Computed values

PBE gives Mg$_5$Pu$_7$B$_6$ (P31m) a calculated band-gap energy of 0.00 eV. r²SCAN predicts that IrThSi (Pnma) has a calculated band-gap energy of 0.00 eV. Measurements on IrThSi (tetragonal, I41md) find a band gap of 0 eV (a metal, no gap). HSE06 gives Cu$_2$CaO$_2$ (I4$_1$/amd) a calculated band-gap energy of 2.68 eV. r2SCAN+U+rVV10 gives Mn$_2$O$_5$Se (P2$_1$/m) a calculated band-gap energy of 1.25 eV. HSE06 predicts that Mg$_4$B$_6$O$_{13}$ (I$\bar{4}$3m) has a calculated band-gap energy of 6.74 eV. HSE06 gives half-Heusler NiYSb a calculated band-gap energy of 0.45 eV. HSE06 gives AlLiSiSe$_4$ (I222) a calculated band-gap energy of 3.42 eV. GW (G₀W₀@PBE) gives rock-salt BaSe (Fm$\bar{3}$m) ((001) in-plane biaxial strain of -1%) a calculated band-gap energy of 2.97 eV. Measurements on unstrained BaSe (NaCl type, Fm-3m) find a band gap of 3.42 eV (single crystal, 2 K, indirect, X conduction band to Γ valence band).